First-principles data

* AlW2MoO8 (P2/c): r2SCAN+U me* (12° from [100]) 2.4 m0, electron effective mass at 12° from c* 6.2 m0, effective electron mass in the b direction 12 m0
* CH3O3 (P21/c): r2SCAN+rVV10 effective electron mass in the b direction 1.9 m0, electron effective mass along c 10 m0, conduction-band effective mass along the bc-plane normal 27 m0
* CrZrNbO6 (P4_2nm): r2SCAN+U ab-plane effective electron mass 1.9 m0, electron effective mass along c 1.1 m0
* Na3Bi2InS6 (C2/m): r2SCAN me* (5° from [100]) 0.40 m0, effective electron mass in the b direction 0.43 m0, electron effective mass at 5° from c* 1.4 m0
* Ag6Mo2O7ClF3 (P3m1): r2SCAN ab-plane effective electron mass 0.74 m0, electron effective mass along c 1.4 m0
* SnN2I2 (C2/m): r2SCAN+rVV10 effective electron mass in the b direction 0.28 m0, electron effective mass along the a axis 0.29 m0, electron effective mass along c 36 m0
* CsCdCmSe3 (Cmcm): r2SCAN+rVV10 electron effective mass along the a axis 1.6 m0, electron effective mass along c 1.9 m0, effective electron mass in the b direction 3.5 m0
* KSnSb (P6_3mc): r2SCAN+rVV10 ab-plane effective electron mass 0.22 m0, electron effective mass along c 0.50 m0
* CdGaAlSe3S (P1): r2SCAN+rVV10 electron effective mass at 12° from c* 0.28 m0, electron mass transverse to that direction 0.20 m0
* Cs2AcPuS4 (P2/m): r2SCAN+rVV10 effective electron mass in the b direction 2.8 m0, me* at 15° from [101] 18 m0
* K3NdSm2S6 (C2/m): r2SCAN+rVV10 effective electron mass in the b direction 0.50 m0, electron effective mass along the a axis 0.50 m0, out-of-plane (⊥ ab) electron effective mass m* 0.72 m0
* Na2BaMnI6 (R3): r2SCAN+U+rVV10 ab-plane effective electron mass 1.8 m0, electron effective mass along c 14 m0
* Rb2EuBr4 (Pbam): r2SCAN+rVV10 electron effective mass along c 0.34 m0, electron effective mass along the a axis 0.46 m0, effective electron mass in the b direction 0.50 m0
* C23H27N3O3S (P1): r2SCAN+rVV10 me* at 18° from the (010) plane normal 0.49 m0, me* (3° from [100]) 4.9 m0
* BiCdVO5 (Pna21): r2SCAN electron effective mass along c 2.1 m0, effective electron mass in the b direction 2.8 m0, electron effective mass along the a axis 4.3 m0
* SbI3Br2Cl6 (P-1): r2SCAN+rVV10 effective electron mass at 8° to the c direction 1.6 m0, effective electron mass at 11° to the a* axis 2.6 m0, me* at 2° from the (010) plane normal 7.5 m0
* C8H6BrN (P-1): r2SCAN+rVV10 me* at 15° from [11−1] 1.8 m0, me* at 9° from [011] 5.5 m0, me* at 16° from [1−10] 8.1 m0
* Cs2ReO2F4 (C2/m): r2SCAN effective electron mass in the b direction 8.6 m0
* NaAuS3 (C2/c): r2SCAN me* at 16° from [101] 0.27 m0, effective electron mass in the b direction 1.4 m0, me* at 13° from [10−1] 1.7 m0
* NaLi2LaP2 (P-3m1): r2SCAN ab-plane effective electron mass 0.45 m0, electron effective mass along c 0.91 m0
* beta-zinc metaphosphate: r2SCAN effective electron mass in the b direction 0.51 m0, electron effective mass along the a axis 0.51 m0, electron effective mass along c 0.54 m0
* SrSnGeO5 (C2/c): r2SCAN effective electron mass at 12° to the a* axis 0.38 m0, electron mass transverse to that direction 0.35 m0
* Zn2FeTeO6 (P1): r2SCAN+U me* at 26° from [011] 0.29 m0, me* at 12° from [11−1] 0.30 m0, me* at 21° from [101] 0.31 m0
* Tl2TcCl2F4 (C2/m): r2SCAN me* at 9° from [10−1] 12 m0, effective electron mass in the b direction 17 m0